Simulation summary

r²SCAN+rVV10 predicts that BaAgSb2 (P4/nmm) has an optical absorption per unit volume of a small spherical particle in water between 400 and 700 nm of 24 μm²/μm³ and an optical absorption per unit volume of a small spherical particle in water between 700 and 1350 nm of 4.4 μm²/μm³.
r²SCAN predicts that Zr4AlSnC2 (P-6m2) has an optical absorption per unit volume of a small spherical particle in water between 400 and 700 nm of 15 μm²/μm³ and an optical absorption per unit volume of a small spherical particle in water between 700 and 1350 nm of 5.8 μm²/μm³.
r²SCAN predicts that cubic Y$_{4}$PtIn (No. 216) has an optical absorption per unit volume of a small spherical particle in water between 400 and 700 nm of 18 μm²/μm³ and an optical absorption per unit volume of a small spherical particle in water between 700 and 1350 nm of 5.7 μm²/μm³.
r²SCAN predicts that tetragonal Cr$_{5}$B$_{3}$ (No. 140) has an optical absorption per unit volume of a small spherical particle in water between 400 and 700 nm of 12 μm²/μm³ and an optical absorption per unit volume of a small spherical particle in water between 700 and 1350 nm of 5.3 μm²/μm³.
r²SCAN predicts that tetragonal Pt$_{6}$AuAl (No. 123) has an optical absorption per unit volume of a small spherical particle in water between 400 and 700 nm of 15 μm²/μm³ and an optical absorption per unit volume of a small spherical particle in water between 700 and 1350 nm of 3.7 μm²/μm³.
r²SCAN gives FeNi2Zn (Pmmm) an optical absorption per unit volume of a small spherical particle in water between 400 and 700 nm of 15 μm²/μm³ and an optical absorption per unit volume of a small spherical particle in water between 700 and 1350 nm of 5.6 μm²/μm³.
r²SCAN+rVV10 gives orthorhombic Na$_{3}$BaYb$_{2}$BiSb$_{2}$ (No. 38) an optical absorption per unit volume of a small spherical particle in water between 400 and 700 nm of 7.7 μm²/μm³ and an optical absorption per unit volume of a small spherical particle in water between 700 and 1350 nm of 2.0 μm²/μm³.
r²SCAN predicts that Zr5MoRh4 (P4/mmm) has an optical absorption per unit volume of a small spherical particle in water between 400 and 700 nm of 15 μm²/μm³ and an optical absorption per unit volume of a small spherical particle in water between 700 and 1350 nm of 5.0 μm²/μm³.
r²SCAN gives rhombohedral ZrTaC$_{2}$ (No. 166) an optical absorption per unit volume of a small spherical particle in water between 400 and 700 nm of 15 μm²/μm³ and an optical absorption per unit volume of a small spherical particle in water between 700 and 1350 nm of 12 μm²/μm³.
r²SCAN gives YMgIn2 (P4/mmm) an optical absorption per unit volume of a small spherical particle in water between 400 and 700 nm of 14 μm²/μm³ and an optical absorption per unit volume of a small spherical particle in water between 700 and 1350 nm of 4.4 μm²/μm³.
r²SCAN predicts that hexagonal LaZn$_{2}$Al$_{3}$ (No. 191) has an optical absorption per unit volume of a small spherical particle in water between 400 and 700 nm of 12 μm²/μm³ and an optical absorption per unit volume of a small spherical particle in water between 700 and 1350 nm of 3.8 μm²/μm³.
r²SCAN gives orthorhombic CaYAu$_{2}$In$_{4}$ (No. 38) an optical absorption per unit volume of a small spherical particle in water between 400 and 700 nm of 13 μm²/μm³ and an optical absorption per unit volume of a small spherical particle in water between 700 and 1350 nm of 3.9 μm²/μm³.
r²SCAN gives monoclinic Ca$_{8}$CuIn$_{2}$ (No. 12) an optical absorption per unit volume of a small spherical particle in water between 400 and 700 nm of 34 μm²/μm³ and an optical absorption per unit volume of a small spherical particle in water between 700 and 1350 nm of 6.6 μm²/μm³.
r²SCAN predicts that Pd6SnB2 (C2/m) has an optical absorption per unit volume of a small spherical particle in water between 400 and 700 nm of 22 μm²/μm³ and an optical absorption per unit volume of a small spherical particle in water between 700 and 1350 nm of 6.6 μm²/μm³.
r²SCAN gives orthorhombic BaRh$_{3}$Ge$_{2}$ (No. 74) an optical absorption per unit volume of a small spherical particle in water between 400 and 700 nm of 19 μm²/μm³ and an optical absorption per unit volume of a small spherical particle in water between 700 and 1350 nm of 5.8 μm²/μm³.
r²SCAN predicts that MnZn3 (P63/mmc) has an optical absorption per unit volume of a small spherical particle in water between 400 and 700 nm of 18 μm²/μm³ and an optical absorption per unit volume of a small spherical particle in water between 700 and 1350 nm of 4.9 μm²/μm³.